Calculated properties

Compound; Symmetry; Case; Theory; Remark; Result
LaCu; Pnma; -; PET-OMAD-S (machine-learned potential); doubtful: it relaxed to a cell whose proportions differ from the given one's by over 8%; "lowest zone-center optical phonon frequency (negative if imaginary) 46.53 cm⁻¹; isotropically averaged linear thermal expansion coefficient (TEC) at 300 K 10.33 ×10⁻⁶ K⁻¹; Grüneisen parameter at 300 K 1.034; heat capacity at constant pressure (300 K) 49.02 J/(mol K); entropy at 298.15 K 91.32 J/(mol K)"
Mg2RuO4; P4122; -; r²SCAN; -; "S_vib at 50 K 3.5 J/(mol K); S_vib at 100 K 16.8 J/(mol K); S_vib at 200 K 60.9 J/(mol K); S_vib at 298 K 105.7 J/(mol K); S_vib at 600 K 208.6 J/(mol K); S_vib at 1000 K 293.3 J/(mol K)"
orthorhombic Co2Pt2Cu; Imm2; (110) surface, 4.3 Å film; PBEsol+DMFT; -; γ_el 149.15 mJ/(mol K²)
Ga3AlSe4; P63mc; -; r2SCAN+rVV10; -; "S_vib at 50 K 36.8 J/(mol K); S_vib at 100 K 100.0 J/(mol K); S_vib at 200 K 202.4 J/(mol K); S_vib at 298 K 273.6 J/(mol K); S_vib at 600 K 407.2 J/(mol K); S_vib at 1000 K 508.0 J/(mol K)"
monoclinic BaRh(PO4)2; C2/m; -; r²SCAN; -; "constant-volume heat capacity at 50 K 36 J/(mol K); constant-volume heat capacity at 100 K 85 J/(mol K); constant-volume heat capacity at 200 K 156 J/(mol K); constant-volume heat capacity at 298 K 200 J/(mol K); constant-volume heat capacity at 600 K 262 J/(mol K); constant-volume heat capacity at 1000 K 284 J/(mol K)"
tetragonal La2Pd4AuGa3; P-4m2; -; r²SCAN; -; "E_hull 43 meV atom⁻¹; E_coh per atom 4.43 eV per atom; DOS at E_F 0.59 per eV per atom; bare Sommerfeld coefficient 13.8 mJ/(mol K²); ρ 9.26 g/cm3; formation energy E_f calculated with spin–orbit coupling (SOC) -0.814 eV per atom"
rhombohedral SrHgO2; R-3m; -; r²SCAN; -; "constant-volume heat capacity at 50 K 29.6 J/(mol K); constant-volume heat capacity at 100 K 52.4 J/(mol K); constant-volume heat capacity at 200 K 75.2 J/(mol K); constant-volume heat capacity at 298 K 85.2 J/(mol K); constant-volume heat capacity at 600 K 95.2 J/(mol K); constant-volume heat capacity at 1000 K 98.0 J/(mol K)"
monoclinic AgSn3Te4; P2/c; -; r2SCAN+rVV10; -; "E_hull 18 meV atom⁻¹; E_coh per atom 3.18 eV per atom; DOS at E_F 0.43 per eV per atom; bare Sommerfeld coefficient 8.08 mJ/(mol K²); ρ 6.88 g/cm3; formation energy E_f calculated with spin–orbit coupling (SOC) -0.218 eV per atom"